Calculated properties

DFT (r2SCAN) predicts that BPH (P63mc) has a formation energy of -0.31 eV/atom.